Calculated properties

| Compound | Symmetry | experiment | Theory | Remark | Zone-center transverse-optic mode frequency ω_TO [cm^-1] |
|---|---|---|---|---|---|
| NaCl-type SrSe | - | zone-centre TO phonon 141 cm⁻¹ | r2SCAN0 | - | 139 |
| 3R-GaCuO2 | - | - | GGA-PBEsol | the highest polar mode's | 620 |
| monoclinic Pb2KCl5 | P21/c | - | BLYP | the highest polar mode's | 201 |
| rock-salt MgS | Fm-3m | zone-centre TO phonon 251 cm⁻¹ (NaCl type) | PBE0 | - | 233 |
| fluorite CaF2 | - | zone-centre TO phonon 257 cm⁻¹ (infrared-active mode) | vdW-DF-cx | - | 250 |